## Ni3Al (Pmmn)
MACE-MPA-0 (machine-learned potential) results
cell volume V: 90.91 Å³
number of atoms in the cell: 8

## Cs2SbOF5 (I4mm, no. 107)
DFT (PBEsol) results
cell volume V: 389.6 Å³
number of atoms in the cell: 18

## cubic antiperovskite Ca3PbO
PBE+D3(BJ) results
cell volume V (5 atoms): 111.1 Å³

## ordered AlP0.75As0.25 (Cm, no. 8)
GFN1-xTB (tight binding) results
cell volume V: 342.8 Å³
number of atoms in the cell: 16

## SrCu4P2 (R-3m, no. 166)
HISS results
cell volume V (hexagonal axes, 21 atoms): 333.5 Å³

## TaNbCN (P63mc, no. 186)
MS1 results
cell volume V: 88.79 Å³
number of atoms in the cell: 8
volume per atom: 11.10 Å³

## YRu2CP (Cmcm, no. 63)
DFT (r2SCAN) results
cell volume V: 291.2 Å³
number of atoms in the cell: 20

## tin dichloride (R-3, no. 148)
r²SCAN+rVV10 results
cell volume V (hexagonal axes, 54 atoms): 1965 Å³

## diniobium pentoxide (Pmmn, no. 59)
MACE-MPA-0+D3(BJ) (machine-learned potential) results
cell volume V: 202.9 Å³
number of formula units Z: 2

## Fe3Pt (Pmmn, no. 59)
DFT (PBEsol) results
remark: doubtful
cell volume V: 94.22 Å³
number of formula units Z: 2

## SrAuSb (P63/mmc)
r²SCAN+rVV10 results
cell volume V (Z = 2): 166.0 Å³

## LuSBr (Pmmn, no. 59)
r²SCAN+D4 results
cell volume V: 169.3 Å³
number of atoms in the cell: 6

## TaB2C (Pmma, no. 51)
DFT (r2SCAN) results
cell volume V: 72.24 Å³
number of atoms in the cell: 8

## Ni2FeGaN (P4/mmm, no. 123)
hybrid DFT (HSE06) results
cell volume V: 54.38 Å³
number of formula units Z: 1

## K3TiS3 (C2/m)
r²SCAN+rVV10 results
cell volume V (28 atoms): 789.9 Å³
volume per atom: 28.21 Å³

## elpasolite Rb2NaScF6
DFT-LDA results
cell volume V: 584.8 Å³
number of atoms in the cell: 40

## Ba2Au2Sn (Immm)
SevenNet-l3i5 (machine-learned potential) results
cell volume V: 322.4 Å³
number of atoms in the cell: 10

## GaAlN2 (P3m1, no. 156)
revPBE results
cell volume V: 45.51 Å³
number of formula units Z: 1

## TaTiCo6 (P4/mmm, no. 123)
MACE-MPA-0 (machine-learned potential) results
cell volume V: 95.46 Å³
number of formula units Z: 1

## Ta2WMo (P4/mmm, no. 123)
DFT (PBEsol) results
cell volume V: 65.48 Å³
number of formula units Z: 1
volume per atom: 16.37 Å³

## BiSbSe2I2 (P21/m, no. 11)
PBE+D3(BJ) results
cell volume V (Z = 2): 376.8 Å³
volume per atom: 31.40 Å³

## YAgSTe (C2/m, no. 12)
DFT (PBEsol) results
cell volume V (Z = 4): 394.7 Å³

## HgZn3Se4 (P3m1, no. 156)
PBE+D3 results
cell volume V: 195.6 Å³
number of formula units Z: 1

## Sr2CaLaTe4 (P2/m, no. 10)
PET-OMAD-S (machine-learned potential) results
cell volume V (8 atoms): 270.5 Å³

## Pt2ZrSe6 (P-31m, no. 162)
r²SCAN+rVV10 results
cell volume V: 217.0 Å³
number of formula units Z: 1

## BiInBr6 (C2, no. 5)
r²SCAN+rVV10 results
cell volume V: 530.6 Å³
number of formula units Z: 2
volume per atom: 33.16 Å³

## Cs2AuCuTe2 (C2/m, no. 12)
hybrid DFT (HSE06) results
cell volume V: 540.2 Å³
number of formula units Z: 2

## Rb2Cr2Ni2O7 (P-31m, no. 162)
PBE+U results
cell volume V: 170.2 Å³
number of atoms in the cell: 13

## HFeS2 (Pnnm, no. 58)
DFT-LDA results
cell volume V: 89.13 Å³
number of atoms in the cell: 8

## TlGaBi2 (P3m1, no. 156)
PET-OMat-S (machine-learned potential) results
cell volume V (4 atoms): 153.6 Å³

## InGaSbBi (R3m)
PET-MAD-S 1.6 (machine-learned potential) results
cell volume V (hexagonal axes, Z = 3): 404.2 Å³

## MgSnBi2 (R3m, no. 160)
PET-MAD-S 1.6 (machine-learned potential) results
cell volume V (hexagonal axes): 449.5 Å³
number of atoms in the cell: 12